r2SCAN gives ordered SrMg$_2$Sn$_{1.5}$Ge$_{0.5}$ (P$\bar{4}$m2) a reflectance (450 nm) of 56 %, a reflectance (550 nm) of 47 %, a reflectance (633 nm) of 38 % and a reflectance (650 nm) of 37 %.

r2SCAN gives Pd$_3$SbO$_8$ (R$\bar{3}$m) a unscreened plasma energy of free electrons of 1.62 eV, a least unscreened plasma energy over polarisations of 1.27 eV, a lowest plasmon of 1.12 eV, a width of clear window above plasmon of 0.90 eV, a sunlight absorbed by an opaque piece of 74 % and a daylight through a 10 nm film of 59 %.

r2SCAN+rVV10 predicts that AuAlSe$_2$ (P4$_2$/m) (for T = 300 K) has a median free path (heat carriers) of 14 nm, a median speed (heat carriers) of 1.5 km/s and a median lifetime (heat carriers) of 14 ps.

HSE06 gives B$_2$PSb (Pmc2$_1$) a volume of 14.4 Å³ per atom.

r2SCAN+rVV10 gives ZnInF$_5$·7H$_2$O (P$\bar{1}$) a mean Bader basin volume (Zn) of 8.7 Å³, a mean Bader basin volume (In) of 11.2 Å³, a mean Bader basin volume (O) of 17.5 Å³, a mean Bader basin volume (H) of 1.6 Å³ and a mean Bader basin volume (F) of 16.4 Å³.

HSE06 gives KPdPS$_4$(001) (P4$_2$/mnm) (top layer half a layer of K, then S, from the bulk band edges) a surface ionization energy of 4.85 eV.

r2SCAN predicts that AlF$_3$ (aluminum fluoride) (Cmmm) has an energy above hull of 50 meV/atom, a cohesive energy of 5.38 eV/atom and a density of 2.81 g/cm³. In the lab, AlF3 (R-3c) shows a cohesive energy of 5.35 eV per atom (heats of formation). In the lab, AlF3 (trigonal, R-3c) shows a density of 3.1 g/cm³.

r2SCAN gives Ba$_3$V$_2$O$_8$ (barium orthovanadate) (R$\bar{3}$m) a lowest optical phonon at the zone centre (negative if imaginary) of 40.89 cm⁻¹, a mean electronic relative permittivity of 3.680, a long-wavelength refractive index (mean over directions) of 1.918 and a birefringence (extraordinary less ordinary index) of 0.011.

PBEsol gives Hf$_2$NbSb (P4/mmm) an elastic constant C33 of 249.4 GPa, an elastic constant C44 of 76.45 GPa and a Poisson's ratio (Hill average) of 0.273.

HSE06 predicts that the $\mathrm{Ag_{i}}$ defect in glassy O-Al-Si (25 at.% Al and 12.5 at.% Si, balance O) (remark: this method missed its lab check; a learned potential made the glass; HSE06 spreads holes too much in silica) has a standard deviation over sites of the vertical level above valence band (charge 0 to +1) of 0.30 eV, a standard deviation over sites of the vertical level above valence band (charge 0 to -1) of 0.15 eV and a standard deviation over sites of the vertical level above valence band (charge -1 to 0) of 0.36 eV.

r2SCAN gives CdSe (cadmium selenide) (R3m) (-3% strain along [1$\bar{1}$00], no Poisson relaxation) a lowest optical phonon at the zone centre (negative if imaginary) of 22.14 cm⁻¹.

r2SCAN with HSE06 band edges predicts that the $\mathrm{V_{S}}$ defect in ordered Cd$_{0.25}$Zn$_{0.75}$S (P$\bar{4}$3m) (remark: further charges may be stable) has an emission width at 300 K (hole capture at charge +1) of 0.57 eV.